Simulation summary

At the r²SCAN level, BaPdPbSn2 (space group #107) shows a cell volume (10 atoms) of 282.3 Å³.
According to HSE, Cu2CaGeSe4 (space group I-42m) has a cell volume (Z = 2) of 388.5 Å³ and a volume per atom of 24.28 Å³.
According to GGA-PBE, Pd6BTe2 (space group P-62m) has a cell volume of 147.1 Å³ and a number of formula units Z of 1.
According to r²SCAN, LaBiO4 (space group #88) has a cell volume (24 atoms) of 359.8 Å³.
According to HSE, hexagonal YAlO3 has a cell volume (10 atoms) of 117.0 Å³ and a volume per atom of 11.70 Å³.
According to HSE, In2GaAlP3Sb (space group Cm) has a cell volume of 400.0 Å³, a number of formula units Z of 2 and a volume per atom of 25.00 Å³.
At the r²SCAN+rVV10 level, AgCdAlTe3 (space group I-42d) shows a cell volume of 1518 Å³ and a number of atoms in the cell of 48.
According to GGA-PBEsol, TiZrTa2Si2 (space group #107) has a cell volume of 204.0 Å³, a number of formula units Z of 2 and a volume per atom of 17.00 Å³.
At the GGA-PBEsol level, Li8PbO6 (space group R-3) shows a cell volume (hexagonal axes) of 415.1 Å³, a number of atoms in the cell of 45 and a volume per atom of 9.224 Å³.
According to r²SCAN+U, CoMn2O4 (space group I41/amd) has a cell volume of 305.2 Å³, a number of atoms in the cell of 28 and a volume per atom of 10.90 Å³.
According to SevenNet-0 (machine-learned potential), ferroelectric LiNbO3 (space group R3c) has a cell volume (hexagonal axes) of 334.1 Å³, a number of atoms in the cell of 30 and a volume per atom of 11.14 Å³.
According to GGA-PBEsol, Ca2SiS4 (space group P21/m) has a cell volume (14 atoms) of 300.9 Å³ and a volume per atom of 21.49 Å³.
At the GGA-PBE level, InGaSe2 (space group #140) shows a cell volume of 441.2 Å³ and a number of formula units Z of 4.
According to r²SCAN+D3(BJ)-ATM, Ta5Te2 (space group I4/mmm) has a cell volume (14 atoms) of 296.3 Å³ and a volume per atom of 21.17 Å³.
According to DFT-LDA, PtZn2Cu (space group #65) has a cell volume of 104.0 Å³ and a number of formula units Z of 2.
According to r²SCAN, SrGa2Se4 (space group #66) has a cell volume (28 atoms) of 762.7 Å³.
At the r²SCAN level, TlAu2(CN)3 (space group R3m) shows a cell volume (hexagonal axes, 27 atoms) of 563.5 Å³.
According to WC, AuBi3 (space group #123) has a cell volume (4 atoms) of 122.2 Å³.
At the r²SCAN+D4 level, Ga3Al2As4Bi (space group #160) shows a cell volume (hexagonal axes, 30 atoms) of 726.7 Å³.
According to r²SCAN+D4, Bi4Ge5Te11 (space group #166) has a cell volume (hexagonal axes, Z = 3) of 1848 Å³ and a volume per atom of 30.80 Å³.
At the r²SCAN+rVV10 level, La3Se4 (space group #166) shows a cell volume (hexagonal axes) of 660.7 Å³ and a number of formula units Z of 3.
At the rev-vdW-DF2 level, Bi2Se2Te (space group #160) shows a cell volume (hexagonal axes, Z = 3) of 462.0 Å³.
At the DFT-LDA level, Sc2Pt9Ga (space group #123) shows a cell volume (12 atoms) of 179.5 Å³.
According to PBEsol+D3, In2TeSe (space group P3m1) has a cell volume (8 atoms) of 245.1 Å³ and a volume per atom of 30.63 Å³.
According to GGA-PBEsol, Ag10AlCd (space group #12) has a cell volume of 401.7 Å³ and a number of atoms in the cell of 24.
According to r²SCAN+U+rVV10, CsKMn2Br6 (space group #15) has a cell volume (40 atoms) of 1457 Å³.
At the PET-OMat-S (machine-learned potential) level, Ga3AlN3P (space group #160) shows a cell volume (hexagonal axes) of 325.8 Å³, a number of formula units Z of 3 and a volume per atom of 13.57 Å³.
At the r²SCAN+rVV10 level, HPbSI (space group #12) shows a cell volume (Z = 4) of 411.3 Å³.
According to r²SCAN, Ti6WB2 (space group Cmmm) has a cell volume of 254.3 Å³ and a number of atoms in the cell of 18.
At the r²SCAN level, AgPtF5 (space group #15) shows a cell volume (28 atoms) of 439.0 Å³.
According to GGA-PBEsol, TiMo (space group #65) has a cell volume of 62.00 Å³, a number of formula units Z of 2 and a volume per atom of 15.50 Å³.
According to PBEsol+D3, Zn5S2Se3 (space group #44) has a cell volume (20 atoms) of 419.0 Å³.